Calculated properties

When MgMnN2 [R-3m] is calculated with DFT (r2SCAN), the root-mean-square displacement of Mg along one axis at 0 K is 0.047 Å, the root-mean-square displacement of Mn along one axis at 0 K is 0.035 Å and the root-mean-square displacement of N along one axis at 0 K is 0.049 Å. When MgCo3MnO8 [C2] is calculated with r2SCAN+U, the root-mean-square displacement of Mg along one axis at 0 K is 0.056 Å, the root-mean-square displacement of Co along one axis at 0 K is 0.033 Å, the root-mean-square displacement of Mn along one axis at 0 K is 0.035 Å and the root-mean-square displacement of O along one axis at 0 K is 0.049 Å. When cadmium diarsenide [I4_122] is calculated with r2SCAN+rVV10, the root-mean-square displacement of Cd along one axis at 0 K is 0.047 Å and the root-mean-square displacement of As along one axis at 0 K is 0.043 Å. We ran r2SCAN+U on Sr2NiRhO6 [I4/m] and found that its root-mean-square displacement of Sr along one axis at 0 K is 0.042 Å, its root-mean-square displacement of Ni along one axis at 0 K is 0.038 Å, its root-mean-square displacement of Rh along one axis at 0 K is 0.030 Å and its root-mean-square displacement of O along one axis at 0 K is 0.061 Å. When Bi(SeO3)Cl [P2_12_12_1] is calculated with DFT (r2SCAN), the root-mean-square displacement of Bi along one axis at 0 K is 0.036 Å, the root-mean-square displacement of Se along one axis at 0 K is 0.043 Å, the root-mean-square displacement of Cl along one axis at 0 K is 0.062 Å and the root-mean-square displacement of O along one axis at 0 K is 0.066 Å. We ran DFT (r2SCAN) on thulium oxysulfide [P-3m1] and found that its root-mean-square displacement of Tm along one axis at 0 K is 0.029 Å, its root-mean-square displacement of O along one axis at 0 K is 0.052 Å and its root-mean-square displacement of S along one axis at 0 K is 0.047 Å. When SrAgScSe2S [Cmcm] is calculated with DFT (r2SCAN), the root-mean-square displacement of Ag along one axis at 0 K is 0.046 Å, the root-mean-square displacement of Sr along one axis at 0 K is 0.047 Å, the root-mean-square displacement of Sc along one axis at 0 K is 0.053 Å, the root-mean-square displacement of Se along one axis at 0 K is 0.044 Å and the root-mean-square displacement of S along one axis at 0 K is 0.054 Å. We ran r2SCAN+rVV10 on CH3KO4S [P2_1/c] and found that its root-mean-square displacement of K along one axis at 0 K is 0.063 Å, its root-mean-square displacement of H along one axis at 0 K is 0.164 Å, its root-mean-square displacement of C along one axis at 0 K is 0.083 Å, its root-mean-square displacement of O along one axis at 0 K is 0.072 Å and its root-mean-square displacement of S along one axis at 0 K is 0.050 Å. We ran DFT (r2SCAN) on Y2RhSbO7 [Imma] and found that its root-mean-square displacement of Y along one axis at 0 K is 0.036 Å, its root-mean-square displacement of Rh along one axis at 0 K is 0.029 Å, its root-mean-square displacement of Sb along one axis at 0 K is 0.027 Å and its root-mean-square displacement of O along one axis at 0 K is 0.053 Å. When scheelite-type NaIO4 [I41/a] is calculated with DFT (r2SCAN), the root-mean-square displacement of Na along one axis at 0 K is 0.074 Å, the root-mean-square displacement of I along one axis at 0 K is 0.038 Å and the root-mean-square displacement of O along one axis at 0 K is 0.065 Å. When AuInSe2 [P4_2/m] is calculated with r2SCAN+rVV10, the root-mean-square displacement of Au along one axis at 0 K is 0.045 Å, the root-mean-square displacement of In along one axis at 0 K is 0.050 Å and the root-mean-square displacement of Se along one axis at 0 K is 0.050 Å. We ran DFT (r2SCAN) on Ba3ZnTiWO9 [P6_3mc] and found that its root-mean-square displacement of Ba along one axis at 0 K is 0.037 Å, its root-mean-square displacement of Zn along one axis at 0 K is 0.042 Å, its root-mean-square displacement of Ti along one axis at 0 K is 0.039 Å, its root-mean-square displacement of W along one axis at 0 K is 0.028 Å and its root-mean-square displacement of O along one axis at 0 K is 0.060 Å. When LiNdGeO4 [Pbcn] is calculated with DFT (r2SCAN), the root-mean-square displacement of Li along one axis at 0 K is 0.082 Å, the root-mean-square displacement of Nd along one axis at 0 K is 0.031 Å, the root-mean-square displacement of Ge along one axis at 0 K is 0.034 Å and the root-mean-square displacement of O along one axis at 0 K is 0.056 Å. When bismuth triselenide [P-3m1] is calculated with r2SCAN+rVV10, the root-mean-square displacement of Bi along one axis at 0 K is 0.037 Å and the root-mean-square displacement of Se along one axis at 0 K is 0.045 Å. When Sr6Al7O16 [I-43d] is calculated with DFT (r2SCAN), the root-mean-square displacement of Sr along one axis at 0 K is 0.041 Å, the root-mean-square displacement of Al along one axis at 0 K is 0.043 Å and the root-mean-square displacement of O along one axis at 0 K is 0.058 Å. When spinel cadmium dichromium tetraoxide is calculated with r2SCAN+U, the root-mean-square displacement of Cd along one axis at 0 K is 0.036 Å, the root-mean-square displacement of Cr along one axis at 0 K is 0.036 Å and the root-mean-square displacement of O along one axis at 0 K is 0.051 Å.